Computed values

Ag2ScNaCl6 [#146], 6 GPa / HSE06 / lattice constant a 6.627 Å / lattice constant c 16.77 Å / density 3.878 g/cm³ / mean distance to the nearest neighbour 2.476 Å / shortest distance from Sc to its first shell of neighbours 2.443 Å / longest distance from Sc to its first shell of neighbours 2.448 Å
Ca2RuGa3 [R-3m] / PBEsol+DMFT / largest lasting moment of a d shell in the paramagnet 0.137 μB / largest instantaneous moment of a d shell 1.438 μB / mass enhancement of the quasiparticles 1.095
Pt3RuY4 [#123], (110) facet, thickness t = 7.3 Å / r²SCAN+SOC / work function 3.5 eV
Zn3Sr4Si5 [#187] / r2SCAN / unscreened plasma energy of free electrons 3.50 eV / least unscreened plasma energy over polarisations 0.43 eV / lowest plasmon 12.24 eV / sunlight absorbed by an opaque piece 55 % / daylight through a 10 nm film 36 % / width of hyperbolic range 0.55 eV
Rb2O2H2SeCl4 [#36] / r2SCAN / energy above hull 0.0 meV/atom / cohesive energy 3.12 eV/atom / density 2.94 g/cm³
Cu3K2Ge5O14 [#2] / r²SCAN+U (remark: without scattering by spins) / lattice thermal conductivity along a at 300 K by the Boltzmann equation in r2SCAN+U 1.91 W/(m K) / lattice thermal conductivity along b at 300 K by the Boltzmann equation in r2SCAN+U 2.08 W/(m K) / lattice thermal conductivity along c at 300 K by the Boltzmann equation in r2SCAN+U 2.10 W/(m K) / lattice thermal conductivity in its best direction at 300 K by the Boltzmann equation in r2SCAN+U 3.14 W/(m K) / mean lattice thermal conductivity with one isotope of each element at 300 K by the Boltzmann equation in r2SCAN+U 2.27 W/(m K)
AlFe2B2 MAB phase / HSE06 (remark: doubtful: it includes the strain energy of another functional's geometry) / energy of formation -0.1 eV/atom
Zn(NH3)CO3 [#33], S_N center / r²SCAN+rVV10 with HSE06 band edges / transition level above valence band (+1/-1) 3.03 eV / transition level below conduction band (+1/-1) 2.77 eV
Zn6Au2Rh [#12] / r2SCAN / resistivity times mean free path along worst axis 16.0 ×10⁻¹⁶ Ω m²
tetragonal CuGaSe2(110) covered by tetragonal AgInS2(110) / r²SCAN+rVV10 with HSE06 band edges / valence offset (film less substrate) -0.616 eV / conduction offset (film less substrate) -0.526 eV
rutile VO2 [#136], (110) facet, thickness t = 6.4 Å / PBEsol / density of states within about 0.2 eV of the Fermi level 0.391 states/eV per atom / spin polarisation near the Fermi level 54.03 % / largest spin moment on one atom 0.837 μB
MoHf2C3 [#164] / r2SCAN / states at the Fermi level per eV per atom of its element (Hf 5d) 0.084 / states at the Fermi level per eV per atom of its element (Mo 4d) 0.62 / states at the Fermi level per eV per atom of its element (C 2p) 0.14
SnPbSe2, freestanding sheet, bilayer, 180° twist, Pb on top of Sn / HISS (remark: doubtful) / work function 5.7 eV
Nb2B3 [#63], (001) facet, thickness t = 4.7 Å / HSE12s (remark: doubtful: it includes the strain energy of another functional's geometry) / surface energy 3.5 J/m2
Zr3Y4O12 [#2], (031) facet, outermost layer ZrO2, subsurface Y4ZrO8 / r2SCAN / outer atoms move out from slab middle (Zr) -0.33 Å
double perovskite OsZnBa2O6, neutral Vac_Ba center, Ba-rich limit / r2SCAN / unrelaxed formation energy 7.84 eV / change of net moment -2 μB